Computed values

Na2SrBe2F8 (#166), +3.6% [11-20]/[1-100] shear strain; DFT-PBEsol; shearing stress (τ): 0.675 GPa